| formula | symmetry | functional | E above hull [meV per atom] | cohesive energy Ec [eV/atom] | mass density [g cm⁻³] | DFT+SOC formation energy [eV/atom] |
|---|---|---|---|---|---|---|
| SrAg₂SnSeS₃ | P1 | r2SCAN+rVV10 | 29 | 3.82 | 5.12 | -0.852 |